DFT results

hexagonal RbZnAs (space group P63/mmc, no. 194) was studied in PET-OMat-S (machine-learned potential), where its Voigt–Reuss–Hill shear modulus equals 20.67 GPa, its modulus of elasticity (Hill average) equals 49.85 GPa, its elastic stiffness c11 equals 84.57 GPa, its elastic stiffness c12 equals 20.29 GPa, its elastic stiffness c13 equals 6.64 GPa and its elastic stiffness c33 equals 39.60 GPa. trigonal CsSnSb (space group P3m1, no. 156) was studied in PET-OMAD-S (machine-learned potential) (remark: doubtful: it relaxed to a cell whose proportions differ from the given one's by over 8%), where its Voigt–Reuss–Hill shear modulus equals 10.68 GPa, its modulus of elasticity (Hill average) equals 27.36 GPa, its elastic stiffness c11 equals 41.57 GPa, its elastic stiffness c12 equals 22.06 GPa, its elastic stiffness c13 equals 10.67 GPa and its elastic stiffness c33 equals 26.47 GPa. Within MACE-MPA-0 (machine-learned potential), monoclinic Cs3KAg2SbAs (space group Pm, no. 6) is found to have a Voigt–Reuss–Hill shear modulus of 5.59 GPa, a modulus of elasticity (Hill average) of 14.92 GPa, a highest Γ-point phonon frequency of the simulation cell of 204.5 1/cm, a mixing energy relative to Cs3KAg2Sb2 and Cs3KAg2As2 in the Pm structure of -1.475 meV per atom, a Poisson's ratio (Hill) of 0.335 and a polycrystalline longitudinal elastic wave velocity vl of 2.229 km s⁻¹. Within PET-OMat-S (machine-learned potential), Li2MgZnSb2 (space group P-4m2) is found to have a Voigt–Reuss–Hill shear modulus of 24.05 GPa, a modulus of elasticity (Hill average) of 59.71 GPa, an elastic stiffness c11 of 72.16 GPa, an elastic stiffness c12 of 17.74 GPa, an elastic stiffness c13 of 25.05 GPa and an elastic stiffness c33 of 66.16 GPa. Li4SSe (space group P4/mmm) was studied in PET-OMat-S+D3(BJ) (machine-learned potential), where its Voigt–Reuss–Hill shear modulus equals 30.85 GPa, its modulus of elasticity (Hill average) equals 74.57 GPa, its elastic stiffness c11 equals 85.64 GPa, its elastic stiffness c12 equals 19.48 GPa, its elastic stiffness c13 equals 23.55 GPa and its elastic stiffness c33 equals 79.24 GPa. Within r²SCAN+D3(BJ), triclinic AlTeF (space group P-1, no. 2) is found to have a Voigt–Reuss–Hill shear modulus of 14.44 GPa, a modulus of elasticity (Hill average) of 35.86 GPa and a Poisson's ratio (Hill) of 0.241. rhombohedral BaMgAg2 (space group R-3m, no. 166) was studied in MACE-MPA-0 (machine-learned potential), where its Voigt–Reuss–Hill shear modulus equals 14.71 GPa, its modulus of elasticity (Hill average) equals 36.91 GPa, its elastic stiffness c11 equals 57.64 GPa, its elastic stiffness c12 equals 21.90 GPa, its elastic stiffness c13 equals 9.76 GPa and its elastic stiffness c33 equals 36.85 GPa. Within PET-OMat-S (machine-learned potential), tetragonal Zr3MoAu2 (space group P4/mmm, no. 123) is found to have a Voigt–Reuss–Hill shear modulus of 35.76 GPa, a modulus of elasticity (Hill average) of 98.36 GPa, an elastic stiffness c11 of 178.9 GPa, an elastic stiffness c12 of 111.2 GPa, an elastic stiffness c13 of 109.4 GPa and an elastic stiffness c33 of 166.8 GPa. tetragonal Zr8HfTiGa2 (space group I4/mmm, no. 139) was studied in PET-OMAD-S (machine-learned potential), where its Voigt–Reuss–Hill shear modulus equals 27.24 GPa, its modulus of elasticity (Hill average) equals 74.25 GPa, its highest Γ-point phonon frequency of the simulation cell equals 237.9 1/cm, its mixing energy relative to Zr4TiGa and Zr4HfGa in the P4/mmm structure equals 2.265 meV per atom and its Poisson's ratio (Hill) equals 0.363. half-Heusler ZrNiSn (space group F-43m) was studied in DFT-PBEsol, where its Voigt–Reuss–Hill shear modulus equals 79.58 GPa, its modulus of elasticity (Hill average) equals 199.4 GPa, its elastic stiffness c11 equals 257.7 GPa, its elastic stiffness c12 equals 72.95 GPa and its elastic stiffness c44 equals 72.02 GPa. Experiment gives ZrNiSn (F-43m) a shear modulus of 85 GPa (half-Heusler, isotropic polycrystal, printed as c44, RUS) and a Young's modulus of 241.1 GPa (half-Heusler, polycrystal, hot-pressed, nanoindentation). trigonal ScInSe2 (space group P-3m1, no. 164) was studied in SG4, where its Voigt–Reuss–Hill shear modulus equals 22.22 GPa, its modulus of elasticity (Hill average) equals 57.49 GPa, its elastic stiffness c11 equals 76.02 GPa, its elastic stiffness c12 equals 26.84 GPa, its elastic stiffness c13 equals 29.53 GPa and its elastic stiffness c33 equals 96.76 GPa. Mg2Sc6BO (space group Fm-3m) was studied in SevenNet-0 (machine-learned potential), where its Voigt–Reuss–Hill shear modulus equals 17.27 GPa, its modulus of elasticity (Hill average) equals 48.66 GPa, its elastic stiffness c11 equals 119.1 GPa, its elastic stiffness c12 equals 73.60 GPa, its elastic stiffness c44 equals 14.35 GPa and its Poisson's ratio (Hill) equals 0.409. Within MACE-MPA-0 (machine-learned potential), tetragonal Hf2CoN2 (space group I4/mmm, no. 139) is found to have a Voigt–Reuss–Hill shear modulus of 114.5 GPa, a modulus of elasticity (Hill average) of 293.4 GPa, an elastic stiffness c11 of 377.4 GPa, an elastic stiffness c12 of 179.5 GPa, an elastic stiffness c13 of 151.1 GPa and an elastic stiffness c33 of 311.8 GPa. tetragonal In2GaP2Sb (space group I-4m2, no. 119) was studied in DFT-PBEsol, where its Voigt–Reuss–Hill shear modulus equals 27.97 GPa, its modulus of elasticity (Hill average) equals 72.63 GPa, its elastic stiffness c11 equals 103.7 GPa, its elastic stiffness c12 equals 30.79 GPa, its elastic stiffness c13 equals 46.68 GPa and its elastic stiffness c33 equals 85.19 GPa. Within DFT-PBEsol, tetragonal SnSi6C (space group P-42m, no. 111) is found to have a Voigt–Reuss–Hill shear modulus of 45.24 GPa, a modulus of elasticity (Hill average) of 117.3 GPa, an elastic stiffness c11 of 147.8 GPa, an elastic stiffness c12 of 77.28 GPa, an elastic stiffness c13 of 71.01 GPa and an elastic stiffness c33 of 135.0 GPa. monoclinic HfTiMo2Si4 (space group Pm, no. 6) was studied in PET-MAD-S 1.6 (machine-learned potential) (remark: doubtful: it relaxed to a cell whose proportions differ from the given one's by over 8%), where its Voigt–Reuss–Hill shear modulus equals 99.09 GPa, its modulus of elasticity (Hill average) equals 250.1 GPa, its Poisson's ratio (Hill) equals 0.262, its polycrystalline longitudinal elastic wave velocity vl equals 6.431 km s⁻¹, its transverse elastic wave velocity in the polycrystal equals 3.653 km s⁻¹ and its Debye temperature from elastic constants equals 492.1 K.